First-principles data

1. NbGa2 (space group I41/amd): DFT-r2SCAN E_f -0.3 eV/atom
2. PtFe2Mn (space group R-3m, No. 166), with the lattice vectors of MnFe2Ni: DFT-HSE06 electronic density of states near the Fermi level (within about 0.2 eV) 0.506 states/eV per atom, spin polarization near E_F -50.71 %, highest spin moment of any atom 3.782 μB